Formula & Symmetry & Theory & Result \\
\hline
CaSrSn$_{2}$O$_{6}$ & P4/mmm & DFT (PBE) & conventional cell volume 136.4 Å³; number of formula units Z 1 \\
CsCuI$_{3}$ & P6$_{3}$/mmc & DFT (PBE) & conventional cell volume (10 atoms) 387.2 Å³ \\
CsRbRhF$_{6}$ & P3m1 & DFT (r2SCAN) & conventional cell volume 157.0 Å³; number of atoms in the cell 9 \\
InMo$_{3}$Te$_{3}$ & P6$_{3}$/m & r2SCAN+rVV10 & conventional cell volume 354.8 Å³; number of formula units Z 2 \\
Co$_{2}$GaGe$_{2}$ & P$\bar{3}$m1 & DFT (r2SCAN) & conventional cell volume 67.10 Å³; number of formula units Z 1 \\
K$_{2}$NaYBi$_{2}$ & P$\bar{4}$m2 & r2SCAN+rVV10 & conventional cell volume 223.0 Å³; number of atoms in the cell 6 \\
MoNi & R$\bar{3}$m & EAM (force field) & conventional cell volume (hexagonal axes, 6 atoms) 85.16 Å³ \\
Al$_{3}$NPAs & P3m1 & DFT (PBE) & conventional cell volume (Z = 1) 109.4 Å³ \\
YCoAl$_{5}$ & P4/mmm & DFT (r2SCAN) & conventional cell volume (7 atoms) 119.4 Å³ \\
TlGaO$_{2}$ & Ima2 & r2SCANh & conventional cell volume 249.9 Å³; number of formula units Z 4; volume per atom 15.62 Å³ \\
Ga4SbSi3P3N12 & P-43n & DFT (r2SCAN) & conventional cell volume 580.5 Å³; number of formula units Z 2; volume per atom 12.62 Å³ \\
UO2(SO4) & P31 & DFT (r2SCAN) & conventional cell volume (24 atoms) 402.5 Å³ \\
BaAl$_{2}$As$_{2}$ & R$\bar{3}$m & PET-OMat-S (machine-learned potential) & conventional cell volume (hexagonal axes, 15 atoms) 405.1 Å³ \\
FeIr$_{4}$ZnGa$_{2}$ & P4/mmm & DFT (LDA) & conventional cell volume (8 atoms) 105.2 Å³ \\
Na2Mg3Cl8 & R-3m & DFT (r2SCAN) & conventional cell volume (hexagonal axes, 39 atoms) 914.2 Å³ \\
AgNi$_{5}$ & Pmmm & DFT (r2SCAN) & conventional cell volume (6 atoms) 70.22 Å³ \\
Rb$_{2}$LiEuBr$_{6}$ & Fm$\bar{3}$m & r2SCAN+rVV10 & conventional cell volume (Z = 4) 1312 Å³ \\
Ca2F3Cl & R3m & DFT (PBE) & conventional cell volume (hexagonal axes) 313.8 Å³; number of atoms in the cell 18 \\
PtNi$_{2}$CuGa$_{4}$ & P4mm & hybrid DFT (HSE06) & conventional cell volume (Z = 1) 105.2 Å³ \\
Lu$_{2}$Ni$_{2}$Sn & P4/mbm & DFT (r2SCAN) & conventional cell volume 184.8 Å³; number of atoms in the cell 10 \\
Nb$_{2}$Mo$_{5}$Co & Pmmm & PET-OMat-S (machine-learned potential) & conventional cell volume (8 atoms) 126.4 Å³ \\
gallium monophosphide & C2/m & MACE-MPA-0 (machine-learned potential) & conventional cell volume 165.2 Å³; number of atoms in the cell 8 \\
ruarsite (RuAsS) & - & hybrid DFT (HSE06) & conventional cell volume (Z = 4) 190.8 Å³ \\
SrPtAs & P$\bar{6}$m2 & AM05 & conventional cell volume 69.67 Å³; number of formula units Z 1 \\
ReIr$_{7}$ & Fm$\bar{3}$m & DFT (r2SCAN) & conventional cell volume 454.7 Å³; number of atoms in the cell 32; volume per atom 14.21 Å³ \\
disilver sulfide & P2$_{1}$2$_{1}$2$_{1}$ & DFT (r2SCAN) & conventional cell volume 219.5 Å³; number of atoms in the cell 12; volume per atom 18.29 Å³ \\
Cs2SiP2 & Ibam & r2SCAN+rVV10 & conventional cell volume (Z = 4) 646.2 Å³ \\
AgZnSbO$_{4}$ & I$\bar{4}$ & DFT (PBEsol) & conventional cell volume 224.6 Å³; number of atoms in the cell 14 \\
Ti$_{4}$SiC$_{2}$S & Amm2 & SevenNet-l3i5 (machine-learned potential) & conventional cell volume 202.2 Å³; number of formula units Z 2 \\
Pd$_{12}$InBi$_{3}$ & P4/mmm & DFT (r2SCAN) & conventional cell volume 270.4 Å³; number of formula units Z 1 \\
Bi8Cd16TaSb7O48 & R3 & r2SCANh & conventional cell volume (hexagonal axes) 3288 Å³; number of formula units Z 3 \\
HfMnCoSn & F$\bar{4}$3m & HISS & conventional cell volume 234.5 Å³; number of formula units Z 4 \\